First-principles data

Q: What does r²SCAN give for cubic BaTiO3 (at 8 gigapascals) (remark: doubtful)?
A: The hole mass (harmonic mean over directions) is 1.157 m_e.

Q: What does rVV10 give for C4H9NO2Se in P-1 (+0.5% uniaxial strain along [010]) (remark: doubtful)?
A: The hole mass (harmonic mean over directions) is 2.409 m_e.

Q: What does BEEF-vdW give for Ca2SrTi2O7 in I4/mmm?
A: The hole mass (harmonic mean over directions) is 1.365 m_e.

Q: What does r²SCAN+D3(BJ) give for C7H5NO5 in P-1 (-1.6% (100) biaxial strain) (remark: doubtful)?
A: The hole mass (harmonic mean over directions) is 3.715 m_e.

Q: What does GGA-PBEsol give for Cs4RbLiO2Se in P4/mmm (remark: doubtful)?
A: The hole mass (harmonic mean over directions) is 1.509 m_e.

Task: estimate the r²SCAN result for LaTaN2O in Fmm2.
Answer: hole mass (harmonic mean over directions) 1.889 m_e

Task: estimate the r²SCAN+rVV10 result for C7H5Br2NO2 in P-1 (uniaxial strain ∥ [010]: +2%, transverse dimensions constant).
Answer: hole mass (harmonic mean over directions) 2.647 m_e, energy relative to the unstrained cell 0.465 meV/atom and uniaxial stress, positive in tension 0.600 GPa

Q: What does GGA-PBEsol give for Ag3AsO3 in R3c?
A: The hole mass (harmonic mean over directions) is 1.180 m_e.

Q: What does r²SCAN give for Ba2ScBiHf2O9 in Cmmm (remark: doubtful)?
A: The hole mass (harmonic mean over directions) is 1.656 m_e.

Task: estimate the N12 result for C14H8Se2 in Pbca (at 4 gigapascals).
Answer: hole mass (harmonic mean over directions) 1.062 m_e

Q: What does r²SCAN+D4 give for C6N6O3 in P2_1 (at 4 gigapascals) (remark: doubtful)?
A: The hole mass (harmonic mean over directions) is 3.123 m_e.

Task: estimate the rev-vdW-DF2 result for MgGeO3 in P2_1/m (at 1 gigapascals).
Answer: hole mass (harmonic mean over directions) 3.932 m_e

Q: What does r²SCAN give for Ga2Al4P3As3 in Pm (-1.5% biaxial strain in (001), no Poisson relaxation)?
A: The hole mass (harmonic mean over directions) is 0.272 m_e, the energy relative to the unstrained cell is 6.500 meV/atom and the mean in-plane stress, positive in tension is -3.290 GPa.

Task: estimate the vdW-DF-cx result for Zn5SSe4 in I-4.
Answer: hole mass (harmonic mean over directions) 0.264 m_e

Task: estimate the r²SCAN result for Mg2CuAlTe4 in I-42m.
Answer: hole mass (harmonic mean over directions) 0.561 m_e, shear modulus (Hill average) 18.15 GPa, Young's modulus (Hill average) 48.00 GPa, elastic constant C11 59.35 GPa and elastic constant C12 36.99 GPa

Q: What does DFT-LDA give for CsNaLiSb in P2_1/m?
A: The hole mass (harmonic mean over directions) is 1.526 m_e.